DFT results

crystal  space group  system  method  result
α-titanium  -  -1.5% biaxial strain in the (0001) plane  GFN1-xTB (tight binding)  E_strain 5.825 meV per atom; average in-plane normal stress (+ tensile, − compressive) -4.210 GPa
rhombohedral In₄PAs₃  R3m, rhombohedral  +4.5% biaxial strain in the (0001) plane  PBE+D3(BJ)  E_strain 37.92 meV per atom; average in-plane normal stress (+ tensile, − compressive) 4.423 GPa
trigonal MgZnO₂  P3m1, trigonal  +0.75% biaxial strain in the (0001) plane  MACE-MPA-0 (machine-learned potential)  E_strain 0.866 meV per atom; average in-plane normal stress (+ tensile, − compressive) 1.486 GPa
trigonal TiNb₂MoN₄  P3̄m1, trigonal  -1% biaxial strain in the (0001) plane  PET-OMat-S (machine-learned potential)  E_strain 4.013 meV per atom; average in-plane normal stress (+ tensile, − compressive) -6.180 GPa
orthorhombic TiTaGe₂  Pmm2, orthorhombic  -1% biaxial strain in the (100) plane  MACE-MPA-0 (machine-learned potential)  E_strain 1.371 meV per atom; average in-plane normal stress (+ tensile, − compressive) -1.262 GPa
alpha-LiAlO2  R-3m  +1.6% biaxial strain in the (11-20) plane, other dimensions held  MACE-MPA-0 (machine-learned potential)  E_strain 4.843 meV per atom; average in-plane normal stress (+ tensile, − compressive) 5.597 GPa
PbFCl-type lanthanum fluorosulfide  -  -1.5% biaxial strain in the (001) plane  PET-MAD-S 1.6 (machine-learned potential)  E_strain 4.195 meV per atom; average in-plane normal stress (+ tensile, − compressive) -2.400 GPa
CuAu-ordered InGaP₂  -  +1.5% biaxial strain in the (001) plane  rev-vdW-DF2  E_strain 3.159 meV per atom; average in-plane normal stress (+ tensile, − compressive) 1.474 GPa
Pb2SnTiO6  Amm2  -1% biaxial strain in the (001) plane  PET-OMAD-S (machine-learned potential)  E_strain 1.664 meV per atom; average in-plane normal stress (+ tensile, − compressive) -1.807 GPa
wurtzite cadmium sulfide  P6₃mc, hexagonal  +1.5% biaxial strain in the (0001) plane  PET-OMat-S (machine-learned potential)  E_strain 3.235 meV per atom; average in-plane normal stress (+ tensile, − compressive) 1.305 GPa
cubic Mg₃ZnO₄  Pm3̄m, cubic  -3% biaxial strain in the (001) plane  rigid-ion Morse (force field)  E_strain 20.08 meV per atom; average in-plane normal stress (+ tensile, − compressive) -12.32 GPa
K2Te  Fm-3m  +1% uniaxial strain along [001]  PBEsol  E_strain 0.128 meV per atom; σ (uniaxial, tension positive) 0.191 GPa
CuAu-I GaAlAs₂  -  +1.6% uniaxial strain along [001]  GFN1-xTB (tight binding)  E_strain 0.951 meV per atom; σ (uniaxial, tension positive) 0.852 GPa
GaAlSb2  P-4m2  +2.25% biaxial strain in the (001) plane  PBEsol  E_strain 7.024 meV per atom; average in-plane normal stress (+ tensile, − compressive) 1.714 GPa
CdZnTe2  P3m1  +1.5% uniaxial strain along [11-20]  PBEsol  E_strain 0.960 meV per atom; σ (uniaxial, tension positive) 0.704 GPa
orthorhombic Si₂CSn  Fmm2, orthorhombic  +2% uniaxial strain along [001]  rev-vdW-DF2  E_strain 3.545 meV per atom; σ (uniaxial, tension positive) 2.972 GPa
half-Heusler YNiSb  -  +1.5% uniaxial strain along [001]  LDA  E_strain 2.684 meV per atom; σ (uniaxial, tension positive) 2.932 GPa
Pt (platinum)  -  +3.6% shear strain between [110] and [001]  PET-OMat-S (machine-learned potential)  E_strain 4.838 meV per atom; τ 2.645 GPa
hexagonal Ga₂TeSe  P6̄m2, hexagonal  +2% uniaxial strain along [11-20], other dimensions held  PBE+D3(BJ)  E_strain 2.382 meV per atom; σ (uniaxial, tension positive) 1.467 GPa
orthorhombic Ta₃N₅ (tantalum(V) nitride)  Imm2, orthorhombic  +1.5% biaxial strain in the (001) plane  PET-OMAD-S+D3(BJ) (machine-learned potential)  E_strain 8.142 meV per atom; average in-plane normal stress (+ tensile, − compressive) 7.588 GPa
tetragonal Sc₂InN₃  I4/mmm, tetragonal  +0.75% biaxial strain in the (001) plane  r2SCAN+rVV10  E_strain 1.440 meV per atom; average in-plane normal stress (+ tensile, − compressive) 2.864 GPa
trigonal GaAl₂NP₂  P3m1, trigonal  -2.25% biaxial strain in the (0001) plane  PET-MAD-S 1.6 (machine-learned potential)  E_strain 11.41 meV per atom; average in-plane normal stress (+ tensile, − compressive) -5.018 GPa
Ge3Si  R-3m  +0.5% biaxial strain in the (0001) plane  GFN1-xTB (tight binding)  E_strain 0.513 meV per atom; average in-plane normal stress (+ tensile, − compressive) 0.707 GPa
trigonal YGaN₂  P3m1, trigonal  -2.25% biaxial strain in the (11-20) plane  LDA  E_strain 8.374 meV per atom; average in-plane normal stress (+ tensile, − compressive) -3.890 GPa